tetragonal Al$_5$P$_2$As$_3$ [I$\bar{4}$m2] was studied in vdW-DF2, where its unit cell volume equals 469.3 Å³, its number of formula units Z equals 2 and its volume per atom equals 23.47 Å³.